{"compound": "MoIr", "space_group": "P-6m2", "method": "MACE-MPA-0 (machine-learned potential)", "unit-cell volume (2 atoms) [Å³]": 29.59, "volume per atom [Å³]": 14.80}
{"compound": "Lu5 Sc1 Si1 Zn5", "space_group": "Cmm2", "method": "DFT (r2SCAN)", "unit-cell volume (Z = 2) [Å³]": 484.5, "volume per atom [Å³]": 20.19}
{"compound": "Ir2 Sr1 Zn1", "space_group": "R-3m", "method": "DFT (r2SCAN)", "unit-cell volume (hexagonal axes, 12 atoms) [Å³]": 273.5}
{"compound": "LiEuAs", "space_group": "Pnma", "method": "DFT (r2SCAN)", "unit-cell volume (12 atoms) [Å³]": 262.8}
{"compound": "Co2 Hf3 Zn3", "space_group": "P-62m", "method": "MACE-MPA-0 (machine-learned potential)", "unit-cell volume [Å³]": 130.5, "number of formula units Z": 1}
{"compound": "2H-SnS2", "space_group": "P-3m1", "method": "r2SCAN+rVV10", "unit-cell volume (Z = 1) [Å³]": 69.10}
{"compound": "F6 Mn1 Rb2 V1", "space_group": "Fm-3m", "method": "MACE-MPA-0 (machine-learned potential)", "unit-cell volume [Å³]": 634.9, "number of atoms in the cell": 40, "volume per atom [Å³]": 15.87}
{"compound": "Ti2Ga2SnGe", "space_group": "P4mm", "method": "DFT-PBEsol", "unit-cell volume [Å³]": 105.5, "number of atoms in the cell": 6}